Q: What does r2SCAN shifted to the HSE06 gap give for Eu(SO4)(OH) in P21/c, #14?
A: The refractive index at 589 nm at 3° to the c axis is 1.85, the refractive index at 589 nm for light polarized almost perpendicular to the bc plane is 1.88 and the refractive index nb at 589 nm is 1.89.

Task: estimate the r2SCAN+rVV10 shifted to the HSE06 gap result for Tl2HgAuCl6 in C2/m, #12.
Answer: calculated onset energy in excess of the band gap Eg 0.04 eV, lowest photon energy with direct absorption coefficient α_dir ≥ 10 μm⁻¹ 1.57 eV, α_dir(589 nm) 0.00 per μm and photovoltaic efficiency limit of a 0.5 μm film from direct optical transitions 13.9 %

Task: estimate the r2SCAN+U result for NaPuVBr6 in P-31c, #163.
Answer: average atomic basin volume of sodium from Bader analysis 10.3 Å3, average atomic basin volume of plutonium from Bader analysis 21.5 Å3, average atomic basin volume of vanadium from Bader analysis 12.5 Å3 and average atomic basin volume of bromine from Bader analysis 39.3 Å3

Task: estimate the r2SCAN+rVV10 result for non-crystalline SiYAlOxNy (Si:Y:Al = 72:21:7, O:N = 28:72) (remark: a learned potential made the glass).
Answer: average Z*(Al) 2.73 e, average Z*(N) -2.49 e, average Z*(O) -2.13 e, average Z*(Si) 3.18 e and average Z*(Y) 3.69 e

Task: estimate the r2SCAN+U result for Ba3Bi2FeO9 in P-3m1.
Answer: maximum integrated spin magnetization within an atomic sphere 3.91 μ_B

Q: What does r2SCAN+U give for HfV2O6 in C2/m, #12?
A: The calculated Kane energy at the minimum direct band gap is 0.02 eV, the calculated absorption onset offset E_onset − Eg is 0.13 eV, the birefringence at 589 nm is 0.167 and the refractive index at a wavelength of 589 nm is 2.22.

Task: estimate the r2SCAN+rVV10 result for TlSbTe2 in R-3m, #166.
Answer: K0 36 GPa

Task: estimate the r2SCAN + spin-orbit coupling result for Co4Ni2Ir3 in C2/m.
Answer: Ni orbital moment for magnetization along [302] 0.043 μ_B

Q: What does DFT (r2SCAN) give for Mg4Ga2N in I41/amd, #141?
A: The plasma frequency ωp is 3.85 eV, the root-mean-square Fermi velocity is 9.32 ×10⁵ m/s, the ρ·λ is 31.6 ×10⁻¹⁶ Ω m², the ωp,min is 2.12 eV, the plasma frequency along the direction where it is highest is 4.47 eV and the ρλ along the most favorable axis is 23.7 ×10⁻¹⁶ Ω m².

Task: estimate the r2SCAN + spin-orbit coupling result for p-type carriers in AgGaTeSe in Cc, #9 (remark: The undoped crystal's own electrons and holes change the coefficient by 10 μV/K or more up to 10¹⁸ per cm³ at 900 K, and the second set's often at heavier doping and lower temperature too. Those values hang on the gap, and on giving electrons and holes the same relaxation time. r2SCAN usually makes a gap too narrow. HSE06 gives these bands a gap of 1.20 eV).
Answer: Seebeck coefficient S at T = 600 K and doping concentration 1e+18 cm⁻³ 534 uV/K, Seebeck coefficient S at T = 600 K and doping concentration 1e+19 cm⁻³ 343 uV/K, Seebeck coefficient S at T = 600 K and doping concentration 1e+20 cm⁻³ 188 uV/K and Seebeck coefficient S at T = 600 K and doping concentration 1e+21 cm⁻³ 87 uV/K

Task: estimate the r2SCAN+rVV10 result for Zn2GaPN4 in I-4, #82.
Answer: K0 204 GPa

Task: estimate the DFT-PBEsol result for MnCoPd2Cu8 in I4mm, #107.
Answer: mean atomic volume 12.0 A^3/atom

Q: What does r2SCAN+rVV10 give for Tl3CeSb2S6 in C2/m, #12?
A: The partial DOS of S 3p states at EF per eV and S atom is 0.001.

Task: estimate the r2SCAN with HSE06 band edges result for a Mg_i center in ZrO2 in P42/nmc, #137 (defect formation energy minimized over growth conditions) (remark: further charges may be stable).
Answer: midgap formation energy 0.10 eV

Task: estimate the DFT (r2SCAN) result for La2Sn2O7 in Fd-3m, #227 (uniaxial strain ∥ [110]: +3%).
Answer: mean atomic volume 14.2 A^3/atom

Q: What does B3LYP give for CsRbHgO2 in I4mm, #107?
A: The calculated minimum vertical band gap is 3.886 eV.

Task: estimate the DFT (r2SCAN) result for cubic CaTiO3 in Pm-3m.
Answer: crystal density 3.95 g/cm3, E_hull (compound itself excluded from the hull) 66 meV/atom and cohesion energy 6.43 eV atom⁻¹
Measurements on CaTiO3 (Pnma) find a density of 4.1 g/cm³ (293 K).

Q: What does DFT (r2SCAN) give for TiRhIr2Al4 in R-3m, #166?
A: The Ti 3d electron count per atom (filled states) is 3.1, the occupied Ti 3d band centre relative to EF is -1.94 eV, the Rh 4d electron count per atom (filled states) is 8.5, the occupied Rh 4d band centre relative to EF is -3.44 eV, the Ir 5d electron count per atom (filled states) is 8.2 and the occupied Ir 5d band centre relative to EF is -3.55 eV.

Q: What does DFT (r2SCAN) give for La2RhGa2 in C2/m, #12?
A: The reflectance (λ = 450 nm) is 53 %, the reflectance (λ = 550 nm) is 55 %, the reflectance (λ = 633 nm) is 55 % and the reflectance (λ = 650 nm) is 55 %.

Q: What does r2SCAN shifted to the HSE06 gap + spin-orbit coupling give for Na2Bi(CO3)(PO4) in P21/m, #11?
A: The long-wavelength limit of the optical refractive index n∞ is 1.72, the clamped-ion dielectric permittivity ε(∞) is 2.97, the refractive index at a wavelength of 589 nm is 1.76, the Δn (long-wavelength limit) is 0.061, the birefringence at 589 nm is 0.061 and the Abbe number Vd is 26.

Q: What does DFT (r2SCAN) give for the (110) surface of Ni3Cu in Pm-3m (ending in half a plane of Ni over NiCu)?
A: The vacuum work function is 4.54 eV.

Q: What does hybrid DFT (HSE06) give for Al3Sn in Pm-3m (remark: doubtful)?
A: The average band velocity magnitude at EF is 12.96 10⁵ m/s.

Task: estimate the DFT (r2SCAN) result for TiVMoGa in F-43m, #216.
Answer: local magnetic moment on Ti -0.54 μ_B, local magnetic moment on V 1.17 μ_B and local magnetic moment on Mo -0.31 μ_B

Q: What does BEEF-vdW give for YAg2Al in Fm-3m?
A: The mean atomic volume is 20.4 A^3/atom.